PET-OMat-S+D3(BJ) (machine-learned potential) gives Al4SeS3 in P3m1, #156 a unit-cell volume of 177.5 Å³ and a number of formula units Z of 1.
DFT-PBE gives Ca12N4As3P in Pm, #6 a unit-cell volume of 431.8 Å³, a number of formula units Z of 1 and a volume per atom of 21.59 Å³.
PET-OMAD-S (machine-learned potential) gives NbN in P63mc a unit-cell volume (Z = 2) of 51.31 Å³ and a volume per atom of 12.83 Å³.
r2SCAN+rVV10 gives MoTeSe in R3m, #160 a unit-cell volume (hexagonal axes, 9 atoms) of 206.8 Å³.
DFT-r2SCAN predicts that RaV2N4 in I4/mmm, #139 has a unit-cell volume of 207.1 Å³, a number of atoms in the cell of 14 and a volume per atom of 14.79 Å³.
DFT-r2SCAN predicts that Re8RuOs in Pm, #6 has a unit-cell volume of 144.9 Å³ and a number of formula units Z of 1.
DFT-r2SCAN predicts that Nd3Ni2Ga3 in Cmcm, #63 has a unit-cell volume of 667.2 Å³ and a number of atoms in the cell of 32.
DFT-r2SCAN predicts that Mg3Al2B10 in P6/mmm has a unit-cell volume of 135.4 Å³, a number of atoms in the cell of 15 and a volume per atom of 9.030 Å³.
DFT-r2SCAN predicts that Mg2PdIn in F-43m, #216 has a unit-cell volume of 292.0 Å³ and a number of formula units Z of 4.
rVV10 gives C22H32Se4 in P-1, #2 a unit-cell volume (58 atoms) of 538.2 Å³ and a volume per atom of 9.280 Å³.
DFT-PBEsol predicts that ordered Sn0.5Si0.125Ge0.375 in R3m, #160 has a unit-cell volume (hexagonal axes) of 677.9 Å³ and a number of atoms in the cell of 24.
DFT-HSE06 gives YZnPO in R-3m a unit-cell volume (hexagonal axes, 24 atoms) of 395.5 Å³.
DFT-r2SCAN gives LuSBr in Pmmn, #59 a unit-cell volume of 176.0 Å³ and a number of formula units Z of 2.
DFT-PBEsol predicts that tetragonal yttrium orthoniobate in I4_1/a, #88 has a unit-cell volume of 290.7 Å³, a number of atoms in the cell of 24 and a volume per atom of 12.11 Å³.
DFT-r2SCAN gives InGaAsSb in P2221 a unit-cell volume of 229.6 Å³ and a number of formula units Z of 2.
DFT-PBEsol gives Pb2TiBiSe6 in R-3, #148 a unit-cell volume (hexagonal axes) of 830.8 Å³ and a number of atoms in the cell of 30.
PET-MAD-S 1.6+D3(BJ) (machine-learned potential) gives InBN2 in I-42d a unit-cell volume (Z = 4) of 151.4 Å³ and a volume per atom of 9.464 Å³.
DFT-HSE06 gives InAl2AsSb2 in Cm, #8 a unit-cell volume (12 atoms) of 347.0 Å³.
MACE-MPA-0 (machine-learned potential) gives Lu2ScSn3O6 in C2/m, #12 a unit-cell volume of 389.2 Å³ and a number of atoms in the cell of 24.
MACE-MPA-0 (machine-learned potential) gives Sc4HfZrCo6 in I4/mmm a unit-cell volume of 373.1 Å³ and a number of formula units Z of 2.
r2SCAN+rVV10 predicts that NaCaBr3 in R-3 has a unit-cell volume (hexagonal axes) of 915.0 Å³ and a number of atoms in the cell of 30.
DFT-r2SCAN predicts that Hf2ZrP2 in P4/mbm, #127 has a unit-cell volume (10 atoms) of 174.2 Å³ and a volume per atom of 17.42 Å³.
DFT-r2SCAN predicts that Ca2Rh5ZnB2 in P4/mbm, #127 has a unit-cell volume (Z = 2) of 276.8 Å³ and a volume per atom of 13.84 Å³.
DFT-PBEsol gives YZr3 in Pmm2, #25 a unit-cell volume of 96.44 Å³ and a number of atoms in the cell of 4.